Calculated properties

cesium niobate in P2$_1$/c (at 300 K) was studied in DFT-r2SCAN, where its median phonon mean free path for heat conduction equals 3.1 nm, its median group velocity of heat-carrying phonons equals 1.3 km/s and its median relaxation time τ of the heat carriers equals 4.3 ps. Ag$_2$SiTe$_2$Se in Cmc2$_1$ was studied in PBEsol, with the gap widened to HSE06's, where its high-frequency dielectric constant with the band gap corrected to the HSE06 value equals 9.3 and its static permittivity ε$_s$ (HSE06-corrected band gap) equals 11.9.